Computed values

crystal  space group  functional  remark  result
V3InGa2  Pbcm  PBE  -  conventional cell volume (24 atoms) 375.1 Å³; volume per atom 15.63 Å³
FeNiB  P4/mbm  r²SCAN  -  conventional cell volume 106.3 Å³; number of formula units Z 4; volume per atom 8.860 Å³
CdZn2HgSTe3  Amm2, no. 38  HSE06  -  conventional cell volume 472.4 Å³; number of formula units Z 2
Ta3SnC  Cmcm, no. 63  r²SCAN  -  conventional cell volume 321.2 Å³; number of formula units Z 4; volume per atom 16.06 Å³
PbMgSeTe  Pmn21, no. 31  SCAN  -  conventional cell volume (8 atoms) 247.5 Å³; volume per atom 30.94 Å³
CuAlBr4  P-42c, no. 112  r²SCAN  -  conventional cell volume 352.0 Å³; number of atoms in the cell 12
ordered Zn1.5Cd0.5BiPN4  P1, no. 1  HISS  -  conventional cell volume 201.3 Å³; number of atoms in the cell 16
ordered PbS0.25Se0.75  C2/m, no. 12  PBEsol  doubtful: it relaxed to a cell whose proportions differ from the given one's by over 8%  conventional cell volume 442.2 Å³; number of atoms in the cell 16
Th6N5F  C2/m  PBEsol  -  conventional cell volume (24 atoms) 400.8 Å³; volume per atom 16.70 Å³
Ta5VRu6  Immm, no. 71  r²SCAN  -  conventional cell volume 371.3 Å³; number of atoms in the cell 24; volume per atom 15.47 Å³
CuTeSeCl  P21/c, no. 14  r2SCAN+D4  -  conventional cell volume (Z = 4) 405.1 Å³
Sr2ThS3  C2/m, no. 12  PBEsol  -  conventional cell volume (24 atoms) 591.4 Å³